Calculated properties

## Ga4PtNiMg (P4/mmm, No. 123)
DFT-r2SCAN results
unit-cell volume (7 atoms): 105.4 Å³
volume per atom: 15.06 Å³

## AgIn (C2/m)
r2SCAN-L results
unit-cell volume (Z = 2): 86.08 Å³
volume per atom: 21.52 Å³

## VPdNaO4 (P4_122, No. 91)
DFT-r2SCAN results
unit-cell volume: 374.4 Å³
number of atoms in the cell: 28

## ZnMgO2 (Pmmn, No. 59)
DFT-PBE results
unit-cell volume (16 atoms): 158.4 Å³